First-principles data

DFT-r2SCAN predicts that Fe₃In [Pmmn] has a smallest cell that fits Si(111) within 2% of 116 Å² and a strain at the best simple match to Si(111) of 8.8 %.